According to r2SCAN meta-GGA, orthorhombic CsCuHgF<sub>6</sub> in Imma has a net magnetic moment of 0.00 μB/formula unit. According to r2SCAN meta-GGA, tetragonal Mg<sub>3</sub>TaIr<sub>4</sub> in P4/mmm has a net magnetic moment of 0.00 μB/formula unit. At the r2SCAN meta-GGA level, orthorhombic Fe<sub>3</sub>PtPdNi<sub>7</sub> in Pmm2 (remark: another spin order may be lower) shows a net magnetic moment of 15.62 μB/formula unit. According to r2SCAN+rVV10, monoclinic RhIrS<sub>3</sub> in P2<sub>1</sub>/c has a net magnetic moment of 0.00 μB/formula unit. At the r2SCAN+rVV10 level, HfGeSe in P4/nmm shows a net magnetic moment of 0.00 μB/formula unit. According to r2SCAN-L, post-perovskite CaRhO<sub>3</sub> has a net magnetic moment of 1.0 μB/formula unit. At the r2SCAN+rVV10 level, In2GaAs3 in Cmc21 shows a net magnetic moment of 0.00 μB/formula unit. At the r2SCAN meta-GGA level, triclinic Mg<sub>3</sub>Hf<sub>5</sub>O<sub>13</sub> in P1 shows a net magnetic moment of 0.00 μB/formula unit. At the DFT (PBE) level, orthorhombic Ca<sub>2</sub>Au<sub>2</sub>Bi in Cmmm shows a net magnetic moment of 0.00 μB/formula unit. At the r2SCAN meta-GGA level, orthorhombic Mg<sub>3</sub>WN<sub>4</sub> in Pmn2<sub>1</sub> shows a net magnetic moment of 0.00 μB/formula unit. According to r2SCAN meta-GGA, monoclinic AgCrP<sub>2</sub>S<sub>6</sub> in P2/c (remark: not the ground state) has a net magnetic moment of 3.0 μB/formula unit. According to r2SCAN+rVV10, hexagonal HfAs in P6<sub>3</sub>/mmc has a net magnetic moment of 0.00 μB/formula unit.